r2SCAN+U predicts that RbFe(SO4)2 in P-3 has a field gradient Vzz (S) of -3.05 ×10²¹ V/m², a field gradient's asymmetry (S) of 0.00, a quadrupole coupling size (S) of 5.11 MHz and a highest NQR line (S) of 2.56 MHz.